{"compound": "Ca2Zr3O8", "space_group": "C2/m", "system": "interstitial Cu", "method": "DFT (r2SCAN)", "volume that one added Cu atom takes up [Å³]": 4.9, "change of the cell's net moment with one Cu atom added [μB]": 0.00}